| Compound | Method | Remark | Insulator density [g/cm³] | Insulator's optical permittivity |
|---|---|---|---|---|
| film of amorphous Mg0.9Ta0.1O0.7N0.3 on InGaAs2 | r2SCAN | a learned potential made the glass; this method failed its lab check | 3.796 | 3.619 |
| film of amorphous SiO0.8N0.8 on monolayer WSe2 | r2SCAN | a learned potential made the glass; this method failed its lab check | 2.489 | 2.884 |